We ran r2SCAN meta-GGA on Sc$_{8}$Zn$_{3}$B$_{12}$ in Imm2 and found that its unit-cell volume (Z = 2) is 537.7 Å³.